Computed values

| compound | functional | remark | result |
|---|---|---|---|
| film of CsH(100) [Fm-3m] on CuSbS2(001) [Pnma] | r²SCAN+rVV10 with HSE06 band edges | - | VBO (CsH − CuSbS2) 0.66 eV; CBO (CsH − CuSbS2) 2.24 eV |
| film of InSb(100) [F-43m] on LaP(100) [Fm-3m] | r²SCAN+rVV10 with HSE06 band edges | - | VBO (InSb − LaP) 0.41 eV; CBO (InSb − LaP) 0.43 eV |
| film of PdS(110) [P4_2/m] on TlCl(110) [Pm-3m] | r²SCAN+rVV10 with HSE06 band edges | - | VBO (PdS − TlCl) -0.14 eV; CBO (PdS − TlCl) -1.53 eV |
| film of CsF(100) [Fm-3m] on AlP(110) [F-43m] | r²SCAN+rVV10 with HSE06 band edges | - | VBO (CsF − AlP) -2.24 eV; CBO (CsF − AlP) 2.84 eV |
| R-3 CrI3(0001) on P-3m1 SrMg2Sb2(0001) | r²SCAN+rVV10 with HSE06 band edges | - | VBO (CrI3 − SrMg2Sb2) -0.946 eV; CBO (CrI3 − SrMg2Sb2) -0.762 eV |
| film of SrHfO3(010) [Pnma] on InP(100) [F-43m], lattice match 2 | r²SCAN+rVV10 with HSE06 band edges | - | VBO (SrHfO3 − InP) -1.99 eV; CBO (SrHfO3 − InP) 2.37 eV |
| film of ThO2(111) [Fm-3m] on La2O3(0001) [P-3m1], lattice match 3 | r²SCAN+rVV10 with HSE06 band edges | - | VBO (ThO2 − La2O3) -0.440 eV; CBO (ThO2 − La2O3) 0.318 eV |
| film of SiO2(10-10) [P3_221] on Mg2PN3(100) [Cmc2_1] | r²SCAN+rVV10 with HSE06 band edges | - | VBO (SiO2 − Mg2PN3) -3.43 eV; CBO (SiO2 − Mg2PN3) -0.720 eV |
| film of InGaSb2(100) [P-4m2] [zincblende (110)] on GaN(110) [F-43m] | r²SCAN+rVV10 with HSE06 band edges | - | VBO (InGaSb2 − GaN) 2.20 eV; CBO (InGaSb2 − GaN) -0.69 eV |
| R-3m TlBiS2(0001) on F-43m InP(111)A, fit 2 | r²SCAN+rVV10 with HSE06 band edges | - | VBO (TlBiS2 − InP) -0.0428 eV; CBO (TlBiS2 − InP) -1.03 eV |
| film of GaSb(110) [F-43m] on CdSnAs2(110) [I-42d] | r²SCAN+rVV10 with HSE06 band edges | not checked against measurements | VBO (GaSb − CdSnAs2) 0.48 eV; CBO (GaSb − CdSnAs2) 0.90 eV |
| film of CoAsS(010) [Pca2_1] on K2O(111) [Fm-3m] | r²SCAN+rVV10 with HSE06 band edges | - | VBO (CoAsS − K2O) -0.55 eV; CBO (CoAsS − K2O) -1.98 eV |